{"compound": "KTO", "space_group": "Pm-3m, #221", "method": "DFT (r2SCAN)", "unit cell volume [Å³]": 63.55, "number of atoms in the cell": 5, "volume per atom [Å³]": 12.71}
{"compound": "CuAuCdO", "space_group": "P4/nmm", "method": "DFT (r2SCAN)", "unit cell volume [Å³]": 1117, "number of formula units Z": 20}
{"compound": "Ta4O5", "space_group": "I4/m, #87", "method": "DFT-PBEsol", "volume of the conventional unit cell [Å³]": 193.8, "number of formula units Z": 2}
{"compound": "HfNbVN3", "space_group": "P312", "method": "DFT-PBEsol", "unit cell volume [Å³]": 124.9, "number of formula units Z": 2}
{"compound": "full-Heusler Fe2TiGe", "space_group": "Fm-3m", "method": "DFT-PBEsol", "unit cell volume (16 atoms) [Å³]": 186.4}
{"compound": "VCo2Zn", "space_group": "P4/mmm, #123", "method": "DFT (LDA)", "conventional cell volume (4 atoms) [Å³]": 44.15}
{"compound": "LiKHgTe", "space_group": "F-43m", "method": "DFT (r2SCAN)", "volume of the unit cell [Å³]": 473.6, "number of atoms in the cell": 16, "volume per atom [Å³]": 29.60}
{"compound": "CsRbYb2P2", "space_group": "P4mm, #99", "method": "r2SCAN+rVV10", "unit cell volume [Å³]": 195.0, "number of formula units Z": 1}
{"compound": "CsZnInAs2", "space_group": "C2/m, #12", "method": "r2SCAN+rVV10", "unit cell volume [Å³]": 601.4, "number of atoms in the cell": 20}
{"compound": "In4AlAs2Sb3", "space_group": "Cm, #8", "method": "GAM", "unit-cell volume [Å³]": 674.7, "number of formula units Z": 2, "volume per atom [Å³]": 33.73}
{"compound": "hcp aluminum", "method": "PET-MAD-S 1.6 (machine-learned potential)", "volume of the unit cell (2 atoms) [Å³]": 32.02}
{"compound": "WReS2Te2", "space_group": "P-6m2, #187", "method": "PBE+D3(BJ)", "cell volume V (6 atoms) [Å³]": 124.9}